Simulation summary

Ba2ScBiTi2O9 in Cmmm; PBEsol (remark: doubtful); direction-averaged hole mass mh (harmonic mean) 1.320 mₑ
Cu4SnSiS6 in Cm; r2SCAN (remark: doubtful); direction-averaged hole mass mh (harmonic mean) 0.913 mₑ
Pb3GeS4 in R-3m; BEEF-vdW (remark: doubtful); direction-averaged hole mass mh (harmonic mean) 0.154 mₑ
Ga2BaSiN4 in I-42m; r2SCAN; direction-averaged hole mass mh (harmonic mean) 0.875 mₑ